Calculated properties

1. ZrNbNi6 intermetallic [P-6m2, No. 187]: revTPSS total magnetization per formula unit 0.00 μB
2. Rh2SnSbP2 [P21, No. 4]: r²SCAN total magnetization per formula unit 0.00 μB
3. MgCoSb6 [Pn-3]: r2SCAN+rVV10 total magnetization per formula unit 0.00 μB
4. NiMnF4 [P2/c]: r2SCAN+U total magnetization per formula unit 3.0 μB
5. NaLi4 intermetallic [R-3m, No. 166]: r²SCAN total magnetization per formula unit 0.00 μB
6. HfTaV [P3m1]: vdW-DF2 total magnetization per formula unit 0.42 μB
7. Na2[B(OH)4]Cl [P4/nmm]: r2SCAN+rVV10 total magnetization per formula unit 0.00 μB
8. FeCo6Ni2 intermetallic [Immm, No. 71]: r²SCAN (remark: another spin order may be lower) total magnetization per formula unit 15.29 μB